First-principles data

1. Rb2SnSb [Pbcm]: r2SCAN+rVV10 states at the Fermi level per eV per atom of its element (Sn 5s) 0.028, states at the Fermi level per eV per atom of its element (Sn 5p) 0.27, states at the Fermi level per eV per atom of its element (Sb 5s) 0.003, states at the Fermi level per eV per atom of its element (Sb 5p) 0.092